Calculated properties

Cs2KSc3Hf2S10 (C2/m); r2SCAN+rVV10; volume of the unit cell (Z = 6): 2865 Å³
ZnCd2STe2 (P3m1); Stillinger-Weber (force field); volume of the unit cell: 170.7 Å³; number of formula units Z: 1
Li4Ta3NbO12 (R3); MACE-MPA-0 (machine-learned potential); volume of the unit cell (hexagonal axes): 654.7 Å³; number of formula units Z: 3
Ni2CdO4 (I4_1/a); GGA-PBEsol; volume of the unit cell: 302.9 Å³; number of atoms in the cell: 28; volume per atom: 10.82 Å³